Simulation summary

Calculations on orthorhombic Ca2BeP2 (space group Cmc21) with DFT-r2SCAN yield an energy above the convex hull of 29 meV per atom, a cohesive energy of 4.07 eV per atom and a density ρ of 2.37 g cm⁻³.

Calculations on tetragonal Ru2Ni3Ag (space group P4/mmm) with DFT-r2SCAN (remark: without LO-TO splitting) yield a highest Γ-point phonon frequency of 255 cm-1.

With HSE06 with spin–orbit coupling, we obtain for the In0.0625Al0.625Ga0.3125Sb/Al0.375Ga0.625Sb interface, (001) orientation, at the in-plane lattice constant of InAs a CBO (Al0.375Ga0.625Sb − In0.0625Al0.625Ga0.3125Sb) of -0.086 eV, a VBO (In0.0625Al0.625Ga0.3125Sb − Al0.375Ga0.625Sb) of -0.088 eV, a calculated E_g(In0.0625Al0.625Ga0.3125Sb) of 1.238 eV and a calculated E_g(Al0.375Ga0.625Sb) of 1.064 eV.

Calculations on trigonal CsCuMn2Cl8 (space group P-3) with r2SCAN+U+rVV10 yield a magnitude of C_Q(Cu) of 2.33 MHz, a highest pure quadrupole resonance frequency of copper of 1.16 MHz, a principal component of the electric field gradient at the manganese site of -1.31 ×10²¹ V/m², a (V_xx − V_yy)/V_zz at the Mn site of 0.00, a magnitude of C_Q(Mn) of 10.4 MHz and a highest pure quadrupole resonance frequency of manganese of 3.13 MHz.

Calculations on orthorhombic Ho2ReC2 (space group Pnma) with DFT-r2SCAN (remark: 4f levels left out) yield a calculated band-gap energy of 0.00 eV.

With DFT-PBEsol, we obtain for CdHg3Se3Te (space group R3m) a lowest zone-centre optic mode frequency (negative when imaginary) of 12.87 cm-1 and a phonon thermal conductivity κ_ph in the plane normal to c at 300 K of 0.665 W/m-K.

Calculations on rhombohedral CaMg2NpO6 (space group R3) with r2SCAN+U yield an energy above the convex hull of 63 meV per atom and a density ρ of 5.65 g cm⁻³.

With DFT-r2SCAN, we obtain for monoclinic CrMn3Ge (space group Cm) an occupation n_3d per Cr atom of 5.1, an E_F-referenced center of mass of the occupied Cr 3d partial DOS of -2.45 eV, an occupation n_3d per Mn atom of 5.6, an E_F-referenced center of mass of the occupied Mn 3d partial DOS of -3.25 eV, an occupation n_4s per Ge atom of 1.5 and an E_F-referenced center of mass of the occupied Ge 4s partial DOS of -9.56 eV.